DFT results

DFT (r2SCAN) gives Sr (R-3m) a ΔEf of -0.02 eV atom⁻¹.

hybrid DFT (HSE06) predicts that ZnF3 (R-3c) has a calculated bandgap energy of 0.00 eV.

DFT (r2SCAN) predicts that AgTeO₄ (Pca2₁) has a 2p orbital population per O atom (occupied states) of 5.0 and an occupied O 2p band center relative to the valence band maximum of -3.61 eV.

DFT (r2SCAN) predicts that Sc₃CuO (Cmcm) has a vibrational Helmholtz free energy at 50 K of 41 meV per atom, a vibrational Helmholtz free energy at 100 K of 39 meV per atom, a vibrational Helmholtz free energy at 200 K of 25 meV per atom, a vibrational Helmholtz free energy at 298 K of 2 meV per atom, a vibrational Helmholtz free energy at 600 K of -111 meV per atom and a vibrational Helmholtz free energy at 1000 K of -319 meV per atom.

DFT (r2SCAN) predicts that LuPtP (P6̄m2) has a DOS(EF) (with SOC) of 0.33 per eV per atom and a cohesive energy per atom with spin-orbit coupling (SOC) of 5.64 eV atom⁻¹.

DFT (r2SCAN) gives Bi10O12(SeO4)3 (C2) a 2p orbital population per O atom (occupied states) of 4.9 and an occupied O 2p band center relative to the valence band maximum of -2.55 eV.

DFT (r2SCAN) gives Ca₂MnNi₄As₃ (P4̄m2) an ωp of 2.72 eV, a √⟨v_F²⟩ of 2.88 ×10⁵ m/s, a ρλ of 20.3 ×10⁻¹⁶ Ω m², a smallest principal plasma frequency of 2.55 eV, a maximum plasma energy ħω_p of 2.80 eV and a ρλ product along the best axis of 19.0 ×10⁻¹⁶ Ω m².

r²SCAN+rVV10 gives P63/mcm Zr5Si3(10-10) on Pmc21 InGaN2(010) [wurtzite (10-10)] a shortest interfacial contact distance of 2.08 Å and an interface dipole potential of -0.479 eV.

DFT (r2SCAN) predicts that ordered Sr₀.₅Ca₀.₅Pt₄B (P6/mmm) has an ωp of 4.27 eV, a √⟨v_F²⟩ of 5.20 ×10⁵ m/s, a ρλ of 14.9 ×10⁻¹⁶ Ω m², a smallest principal plasma frequency of 3.63 eV, a maximum plasma energy ħω_p of 5.32 eV and a ρλ product along the best axis of 10.3 ×10⁻¹⁶ Ω m².

In the lab, Sn3N4 (Fd-3m) shows a band gap of 1.55 eV (γ, spinel). HSEsol gives spinel Sn3N4 (Fd-3m) a calculated bandgap energy of 1.91 eV.

r²SCAN+D3(BJ) predicts that a neutral V_Sb center (3-fold site) in InSb₂Se₃ (P3̄m1) (supercell size: 48 atoms) (remark: doubtful: the moment doesn't fit the electron count, so bands are partly filled on this k-mesh) has a cell spin magnetic moment of 1.219 μ_B and a largest single-site spin moment (m_max) of 0.155 μ_B.

DFT (r2SCAN) gives Sr₃Ga₃Al₈ (Immm) a N_4d(EF) of Sr in states/(eV·Sr atom) of 0.37, a N_4s(EF) of Ga in states/(eV·Ga atom) of 0.12, a N_4p(EF) of Ga in states/(eV·Ga atom) of 0.22 and a N_3p(EF) of Al in states/(eV·Al atom) of 0.26.

DFT (r2SCAN) predicts that Nb₂Mn₃Pd (Ama2) has a magnetic moment of 0.00 μB/atom.

DFT (r2SCAN) predicts that Ca3Ce2PuN6 (C2/m) has an electron effective mass at 3° from the a axis of 6.0 mₑ and an electron effective mass at 3° from the normal to the ab plane of 15 mₑ.

hybrid DFT (HSE06) predicts that NiSnO₃ (R3̄) has a largest site-resolved magnetic moment of 1.72 μ_B, a μ0M of 0.00 T and a lowest energy among non-FM spin configurations, referenced to FM of -2 meV per magnetic atom.

r²SCAN+D3(BJ) gives orthorhombic ZnSiN₂ (biaxially strained by +1% in the (001) plane) (remark: without LO-TO splitting) an ω_max(Γ) of 946 cm⁻¹.